- Mg₂PbSiP₄ in No. 82: HISS volume of the unit cell (Z = 2) 370.0 Å³
- ThTeF2 in Pmmn: OFR2 volume of the unit cell (Z = 2) 151.7 Å³
- Pb₂TiO₄ in No. 135: r2SCANh volume of the conventional unit cell 451.6 Å³, number of formula units Z 4
- BaPb₃SeS₃ in No. 139: HSE06 hybrid DFT unit cell volume (32 atoms) 926.2 Å³, volume per atom 28.95 Å³
- TaPt₂SeS₄Te in No. 8: r2SCAN+D3(BJ) unit-cell volume 375.9 Å³, number of atoms in the cell 18
- Be₂SeTe in No. 122: r2SCAN meta-GGA volume of the conventional unit cell 316.8 Å³, number of formula units Z 4, volume per atom 19.80 Å³
- MoCoNiSi₆ in No. 107: SevenNet-l3i5 (machine-learned potential) volume of the conventional unit cell 252.5 Å³, number of formula units Z 2, volume per atom 14.03 Å³
- Ce₂PuBr₈ in No. 12: r2SCAN+rVV10 volume of the conventional unit cell 711.5 Å³, number of formula units Z 2